Calculations on tetragonal C1 In1 Ir1 Ni2 (space group P4/mmm) with DFT-LDA yield a conventional cell volume (5 atoms) of 59.96 Å³.
With SOGGA, we obtain for monoclinic Au1 Br3 Cl1 Na5 (space group Cm) a conventional cell volume (20 atoms) of 500.6 Å³.
Calculations on orthorhombic Ge3 Ir1 Sr1 (space group Fmm2) with SOGGA11 yield a cell volume (Z = 4) of 419.2 Å³.
With DFT (PBE), we obtain for triclinic Hg2 Mg5 S4 Se4 Zn1 (space group P1) a cell volume of 406.1 Å³ and a number of formula units Z of 1.
With r²SCAN+U, we obtain for monoclinic O4 W1 Y1 (space group P2<sub>1</sub>/m) a unit cell volume (12 atoms) of 163.2 Å³.
Calculations on In3CrF6 (space group R-3) with r2SCAN meta-GGA yield a volume of the unit cell (hexagonal axes) of 987.0 Å³ and a number of atoms in the cell of 60.
With DFT (PBE), we obtain for Mg4SnPbP4 (space group I-42m) a volume of the conventional unit cell of 437.8 Å³, a number of formula units Z of 2 and a volume per atom of 21.89 Å³.
Calculations on hexagonal Mo1 Rh9 (space group P-6m2) with DFT (PBEsol) yield a volume of the unit cell of 137.0 Å³ and a number of formula units Z of 1.
Calculations on Zr<sub>2</sub>InC MAX phase (space group P6<sub>3</sub>/mmc) with DFT (PBEsol) yield a volume of the unit cell of 143.4 Å³ and a number of formula units Z of 2.
Calculations on tetragonal Al4 As2 P1 Sb1 (space group P-42m) with GFN1-xTB (tight binding) yield a cell volume of 179.0 Å³ and a number of atoms in the cell of 8.
With optB86b-vdW, we obtain for tetragonal Cd1 Mo1 O6 Te1 (space group P-42<sub>1</sub>m) a unit cell volume of 253.3 Å³ and a number of formula units Z of 2.
Calculations on monoclinic Ca1 Cu1 Ni1 (space group Cm) with r2SCAN meta-GGA yield a cell volume V of 203.9 Å³ and a number of atoms in the cell of 12.
With r2SCAN meta-GGA, we obtain for ScGaO3 (space group P63/mmc) a unit cell volume (Z = 2) of 109.9 Å³.
With r2SCAN meta-GGA, we obtain for SrIrCoSi2 (space group I-4m2) a volume of the conventional unit cell of 172.7 Å³ and a number of atoms in the cell of 10.
With r²SCAN+rVV10, we obtain for triclinic Hg1 O3 V1 (space group P-1) a unit cell volume of 140.3 Å³ and a number of atoms in the cell of 10.
With r²SCAN+rVV10, we obtain for monoclinic As1 La1 O4 (space group P2<sub>1</sub>/c) a unit cell volume (24 atoms) of 308.9 Å³.
Calculations on rhombohedral Br6 K1 Sn2 Tl1 (space group R3) with r2SCAN meta-GGA (remark: doubtful: it relaxed to a cell whose proportions differ from the given one's by over 8%) yield a volume of the conventional unit cell (hexagonal axes) of 1158 Å³ and a number of formula units Z of 3.
With r2SCAN meta-GGA, we obtain for Co2TaIn (space group Fm-3m) a cell volume of 229.6 Å³ and a number of atoms in the cell of 16.
With r2SCAN meta-GGA, we obtain for tetragonal Ru1 Ti5 (space group P4/mmm) a cell volume (Z = 1) of 98.34 Å³.
With r2SCAN meta-GGA, we obtain for La2NiCuO6 (space group R-3) a unit cell volume (hexagonal axes, 30 atoms) of 338.8 Å³ and a volume per atom of 11.29 Å³.
With HSE12, we obtain for Au3Pd2 (space group Immm) a volume of the unit cell of 164.6 Å³ and a number of formula units Z of 2.
Calculations on rhombohedral B6 In1 Sb7 (space group R3) with HSE06 hybrid DFT yield a cell volume (hexagonal axes, 42 atoms) of 829.7 Å³ and a volume per atom of 19.75 Å³.
With DFT (PBEsol), we obtain for orthorhombic Bi1 Pd3 (space group Pmmn) a unit cell volume (Z = 2) of 134.8 Å³.
With MACE-MPA-0+D3(BJ) (machine-learned potential), we obtain for cubic Cd3 O4 Zn1 (space group P-43m) a cell volume V (8 atoms) of 122.7 Å³ and a volume per atom of 15.34 Å³.
With PET-OMat-S (machine-learned potential), we obtain for CuLaPd (space group P-62m) a cell volume (Z = 3) of 190.3 Å³ and a volume per atom of 21.15 Å³.
Calculations on BaAcPd2P2 (space group P-3m1) with r2SCAN meta-GGA yield a volume of the conventional unit cell of 142.0 Å³ and a number of formula units Z of 1.
Calculations on tetragonal O6 Pt1 Sr2 Ti1 (space group I4/m) with r2SCAN meta-GGA yield a unit cell volume of 243.4 Å³ and a number of formula units Z of 2.
With DFT-LDA, we obtain for rock-salt BaTe (space group Fm-3m) a unit cell volume (8 atoms) of 325.0 Å³ and a volume per atom of 40.62 Å³.
With r2SCAN meta-GGA, we obtain for monoclinic Cl2 Co1 S2 (space group C2/m) a unit-cell volume of 417.0 Å³ and a number of formula units Z of 4.
With PET-OMAD-S (machine-learned potential), we obtain for Cd2SnSe2S2 (space group Fmm2) a unit-cell volume of 761.3 Å³ and a number of atoms in the cell of 28.
With DFT (PBEsol), we obtain for monoclinic Ge3 Nb4 Pd4 Si1 (space group Pm) a conventional cell volume of 184.4 Å³, a number of formula units Z of 1 and a volume per atom of 15.37 Å³.
Calculations on trigonal Al13 Sr7 (space group P-3m1) with r2SCAN meta-GGA yield a unit cell volume of 494.0 Å³, a number of atoms in the cell of 20 and a volume per atom of 24.70 Å³.